First-principles data

[r2SCAN+rVV10] CdAg2GeSe4 (I-4): total magnetic moment per atom = 0.0 μB per atom
[r2SCAN+rVV10] AgIn4SbSe8 (R3m): Re εr at 633 nm wavelength = 14, Im(ε) at 633 nm = 3.7
[DFT-r2SCAN] YScNi2Al (Imm2) (remark: metallic, and in good metals electrons carry most of the heat): Pugh ratio (K/G) = 2.66, longitudinal acoustic velocity = 5.45 km/s, shear wave velocity = 2.72 km/s, mean acoustic wave velocity = 3.06 km/s, Debye temperature TD = 351 K, minimum lattice contribution to the thermal conductivity = 0.90 W m-1 K-1
[r2SCAN+U] RbCrAs2O7 (P-1): distance to the convex hull = 0.0 meV atom⁻¹, density = 4.17 g/cc
[DFT-HSE06] In2SbSe (P4/mmm), (110) surface plane, 14.8 Å slab: D(E) averaged from about 0.2 eV below to about 0.2 eV above EF = 0.230 states/eV per atom
[r2SCAN+rVV10] Bi2Te2Se/PtO2 vdW heterojunction: interlayer binding energy per unit area = 15.85 meV/Å^2, d_int = 3.071 Å
[optB86b-vdW] Mg2CdHg4S7 (R3m), +1.5% biaxial strain in the (0001) plane, other dimensions held (remark: doubtful: the gap is so narrow that the bands may be crossed or inverted): calculated lowest direct bandgap = 0.126 eV
[r2SCAN+U+rVV10] FeNF2 (C2/m): elastic constant C11 = 12.2 GPa, elastic constant C12 = 6.2 GPa, elastic constant C13 = 5.1 GPa, elastic constant C22 = 74.5 GPa, elastic constant C23 = 27.2 GPa, elastic constant C33 = 73.2 GPa
[AM05] MoNb2Ta4 (Cmmm) (remark: doubtful: it includes the strain energy of another functional's geometry): energy of mixing ΔE_mix (reference states: Ta4Nb3 and Ta4Mo3, both in space group P6/mmm) = -4.077 meV atom⁻¹
[DFT-PBEsol] Al3RuW2 (P63/mmc) (remark: without LO-TO splitting): top zone-centre optical mode = 581 1/cm
[r2SCAN+rVV10] MoAg2O2F4 (C2/m): electric field gradient Vzz at Ag = -6.84 ×10²¹ V/m², ηQ(Ag) = 0.40, electric field gradient Vzz at Mo = -40.3 ×10²¹ V/m², ηQ(Mo) = 0.02, magnitude of the Mo quadrupole coupling constant = 21.4 MHz, maximum molybdenum nuclear quadrupole resonance (NQR) frequency = 6.43 MHz
[MACE-MPA-0 (machine-learned potential)] V2Nb2CN3 (Cmmm): formation energy = -0.9 eV/atom
[DFT-r2SCAN] CoSb2-type iridium pernitride: ⟨ħω_LO⟩ = 76 meV
[MACE-MPA-0 (machine-learned potential)] Sc2Pr2PbO7 (I4/mmm): arithmetic mean of the Voigt and Reuss shear moduli = 43.28 GPa, isotropic Young's modulus in the Voigt–Reuss–Hill (VRH) scheme = 118.1 GPa, C11 = 244.6 GPa, C12 = 70.33 GPa, C13 = 108.0 GPa, C33 = 252.1 GPa
[r2SCAN+rVV10] Sn0.952Pt0.048Se2 (P-3m1), random alloy: mixing enthalpy = -4.1 meV atom⁻¹, solid-solution interaction parameter W = -0.274 eV per shared site, net spin magnetic moment per atom = 0.00 μB per atom, density = 5.94 g/cc, excess volume relative to Vegard's law = 0.3 %
[DFT-r2SCAN] Zr2Au (I4/mmm): formation energy = -0.5 eV/atom